Zr₄N₃ [I4/mmm, #139], (100)-oriented surface, 4.5 Å film by r2SCAN+D3(BJ) -> DOS near EF (about ±0.2 eV) 0.447 states/eV per atom
CaBiCoO₅ [P2₁/c, #14] by r2SCAN+U shifted to the HSE06 gap -> computed blueshift of the absorption onset from the bandgap 0.28 eV, direct absorption edge (α = 10 μm⁻¹) 3.01 eV, optical absorption coefficient for vertical transitions at a wavelength of 589 nm 0.00 per μm, ideal PCE at 0.5 μm absorber thickness (direct transitions only) 7.5 %
Ca₂NiAl₄Si₂ [I4/mmm, #139] by DFT (r2SCAN) -> cell volume per atom 18.6 Å3/atom
ZrO₂ (zirconia) [P4₂/nmc, #137], Ti interstitial defect (Tiᵢ) by r2SCAN with HSE06 band edges (remark: further charges may be stable) -> N_unpaired (q = +4) 0.00, N_unpaired (q = +2) 2, N_unpaired (q = +1) 1, N_unpaired (q = 0) 0.00
ThB₂C [R3̄m, #166] by DFT (PBEsol) -> ρ 9.12 g cm⁻³, energy relative to the most stable decomposition products -28 meV/atom, density of states at the Fermi level 0.19 per eV per atom
4H-silicon carbide, P-Cl pair (PC–ClC) by DFT (r2SCAN) -> association energy for (Cl_C–P_C)⁺³ formed from Cl_C⁺² + P_C⁺¹ (energy released on pairing) -0.82 eV, association energy for (Cl_C–P_C)⁺² formed from Cl_C⁺¹ + P_C⁺¹ (energy released on pairing) -0.34 eV, association energy for (Cl_C–P_C)⁺¹ formed from Cl_C⁰ + P_C⁺¹ (energy released on pairing) -0.19 eV, association energy for (Cl_C–P_C)⁰ formed from Cl_C⁻¹ + P_C⁺¹ (energy released on pairing) 0.13 eV
RbDy2CuS4 [Cmcm] by DFT (r2SCAN) -> cell volume per atom 23.3 Å3/atom
AlOCl (aluminum oxychloride) [Pmmn, #59] by hybrid DFT (HSE06) -> computed electronic band gap 7.42 eV
C₁₈H₁₀Cl₂N₂O [P1̄, #2] by r2SCAN+rVV10 -> hole effective mass at 14° from the normal to the bc plane 9.4 m_e, hole effective mass at 2° from the b axis 17 m_e
MgO [Ibam] by r2SCAN shifted to the HSE06 gap -> static refractive index n(0) 1.63, clamped-ion dielectric permittivity ε(∞) 2.65, index of refraction n for 589 nm light 1.65, zero-frequency electronic birefringence Δn(0) 0.020, birefringence Δn at 589 nm 0.021, Abbe number 47; vs expt.: MgO (Fm-3m): refractive index 1.74 (mean index); MgO (cubic, Fm-3m): electronic permittivity 2.964
BiScO₃/KNbO₃ heterojunction, strained to KTaO₃ (001) by a dielectric-dependent hybrid with spin–orbit coupling -> valence band offset Ev(BiScO₃) − Ev(KNbO₃) 0.644 eV, computed energy gap of BiScO₃ 3.525 eV, computed energy gap of KNbO₃ 2.902 eV
Y(CN₂)F [P2₁/m, #11], Mg replacing Y (MgY), in equilibrium with the phases into which the crystal would decompose by r2SCAN with HSE06 band edges (remark: further charges may be stable) -> midgap formation energy 2.02 eV
Sn₂GeN₄ [Fd3̄m, #227] by hybrid DFT (HSE06) -> computed minimum direct energy gap 2.03 eV, computed fundamental gap including spin–orbit effects 2.03 eV
α-CaF₂(110) on a hexagonal ZnO(112̄0) substrate, lattice match 3 by r2SCAN+rVV10 with HSE06 band edges -> valence band offset Ev(CaF₂) − Ev(ZnO) -2.74 eV, conduction band offset Ec(CaF₂) − Ec(ZnO) 4.23 eV
MgZn2-type YTc₂ by DFT (r2SCAN) -> N_4d(EF) of Y in states/(eV·Y atom) 0.49, N_4d(EF) of Tc in states/(eV·Tc atom) 1.31
BaRh2Ge4S6 [Pbca] by DFT (r2SCAN) -> 44 component of the elastic stiffness tensor in Voigt notation 34.7 GPa, 55 component of the elastic stiffness tensor in Voigt notation 42.0 GPa, 66 component of the elastic stiffness tensor in Voigt notation 37.4 GPa
In₄S₄TeSe [Imm2, #44] by DFT (r2SCAN) -> computed electronic band gap 1.94 eV
Zr₃Ni₄Ge₄ [Immm, #71] by DFT (PBEsol) -> cell volume per atom 14.7 Å3/atom
CdZn₃Se₂Te₂ [Pm, #6], -1.2% biaxial strain in the (010) plane by hybrid DFT (HSE06) -> lowest zone-centre optic mode frequency (negative when imaginary) 40.85 1/cm
Mg₂VO₃ [Immm, #71], at 600 K by r2SCAN+U -> lattice contribution to the thermal conductivity 15 W m-1 K-1, kL (no isotope scattering) 15 W m-1 K-1, lattice thermal conductivity at a grain size of 100 nm 10 W m-1 K-1, phononic thermal diffusivity 3.8 mm²/s, constant-volume volumetric heat capacity ρc_v 4.02 MJ/(m³ K), specific-heat-weighted anharmonic phonon linewidth in percent of frequency 1.8
Pb2HgO2Br2 [C2/m] by r2SCAN+rVV10 -> me* along b 0.45 m_e, electron effective mass at 13° from the normal to the bc plane 0.47 m_e, electron mass 13° off the c-axis 0.78 m_e
Pd₆AuAl₂ [Fmmm, #69] by DFT (r2SCAN) -> N_4d(EF) of Pd in states/(eV·Pd atom) 0.27, N_5d(EF) of Au in states/(eV·Au atom) 0.13, N_3p(EF) of Al in states/(eV·Al atom) 0.26
C10H12CuN4O4 [P21/c] by r2SCAN+rVV10 -> avg. Bader charge (Cu) 1.16 e, avg. Bader charge (C) 0.51 e, avg. Bader charge (O) -1.25 e, avg. Bader charge (N) -0.83 e, avg. Bader charge (H) 0.17 e
CuCoCrO4 [P4122], at 300 K by r2SCAN+U -> lattice contribution to the thermal conductivity 7.3 W m-1 K-1, kL (no isotope scattering) 7.3 W m-1 K-1, lattice thermal conductivity at a grain size of 100 nm 4.3 W m-1 K-1, phononic thermal diffusivity 2.3 mm²/s, constant-volume volumetric heat capacity ρc_v 3.10 MJ/(m³ K), specific-heat-weighted anharmonic phonon linewidth in percent of frequency 2.2